Simulation summary

Crystal & Symmetry & Case & Method & Result & expt. \\
\hline
MgCN2 & R-3m & - & DFT-r2SCAN & S(298.15 K) 54.80 J/(mol K) & - \\
AgBiF4 & No. 123 & - & DFT-r2SCAN & S(298.15 K) 197.58 J/(mol K) & - \\
HfNbCN & No. 123 & - & DFT-r2SCAN & S(298.15 K) 81.08 J/(mol K) & - \\
NbAl3 & No. 123 & - & DFT-r2SCAN & S(298.15 K) 104.16 J/(mol K) & - \\
ZrNiSi4 & No. 166 & - & DFT-PBEsol & S(298.15 K) 136.86 J/(mol K) & - \\
PdAg & No. 187 & - & PET-OMAD-S (machine-learned potential) & S(298.15 K) 75.44 J/(mol K) & - \\
tetragonal ZrO2 & - & at 20 GPa & PET-OMAD-S (machine-learned potential) & S(298.15 K) 46.32 J/(mol K) & ZrO2 (baddeleyite, P21/c) at ambient pressure: standard entropy 50.3 J/(mol K) (298 K) \\
Sc4InN5 & I4/m & - & PET-OMAD-S (machine-learned potential) & S(298.15 K) 173.0 J/(mol K) & - \\
BaSrCu4O4 & No. 119 & - & DFT-PBEsol & S(298.15 K) 317.6 J/(mol K); mean long-wavelength refractive index 2.484 & - \\
VCr2 & No. 139 & - & DFT-r2SCAN & S(298.15 K) 65.61 J/(mol K) & - \\
tetragonal PdO & No. 131 & - & DFT-PBEsol & S(298.15 K) 40.88 J/(mol K) & standard entropy 39.3 J/(mol K) (298 K) \\
Mg3BN3 & No. 123 & at 10 GPa & DFT-r2SCAN & S(298.15 K) 92.33 J/(mol K) & - \\
PtCuSb2 & No. 164 & - & PET-OMAD-S (machine-learned potential) & S(298.15 K) 169.52 J/(mol K) & - \\
MgCdO2 & No. 166 & - & DFT-r2SCAN & S(298.15 K) 82.40 J/(mol K) & - \\
MgSiN2 & No. 156 & - & DFT-r2SCAN & S(298.15 K) 45.24 J/(mol K) & - \\
δ′-NbN & P63/mmc & at 5 GPa & DFT-r2SCAN & S(298.15 K) 29.94 J/(mol K) & NbN (phase not stated) at ambient pressure: standard entropy 8.25 cal/(mol K) (298 K) \\